Calculated properties

With r2SCAN+U+rVV10, we obtain for CoCrCl6 (space group C2) a hole mass within layers of 7.4 m_e, a hole density of states mass of 3.8 m_e, an effective density of valence states at 300 K of 1.8e+20 per cm³, a distance to the next valence band of its spin of 0.08 eV and a distance to the valence top of the other spin of 0.26 eV.